Simulation summary

We ran r²SCAN on ZrMn12 (space group C2) (remark: metallic, and in good metals electrons carry most of the heat) and found that its bulk over shear modulus is 1.04, its longitudinal sound speed is 4.90 km/s, its transverse sound speed is 3.19 km/s, its mean sound speed is 3.49 km/s, its Debye temperature is 422 K and its minimum lattice thermal conductivity is 1.0 W/(m K).
We ran r²SCAN on TaV2Mn3 (space group P4/mmm) and found that its unscreened plasma energy of free electrons is 2.58 eV, its least unscreened plasma energy over polarisations is 1.30 eV, its lowest plasmon is 9.54 eV, its sunlight absorbed by an opaque piece is 42 %, its daylight through a 10 nm film is 17 % and its width of hyperbolic range is 0.00 eV.
When Pr2Ta2O7Cl2 (space group C2/m) is calculated with r²SCAN, the quadrupole coupling size (Cl) is 6.54 MHz and the highest NQR line (Cl) is 3.58 MHz.
We ran r2SCAN+rVV10 on Fm-3m PbTe(110) on I-42m Zr3GeO8(101) and found that its work of separation is 0.793 J/m², its shortest distance across is 2.32 Å and its interface dipole is 1.02 eV.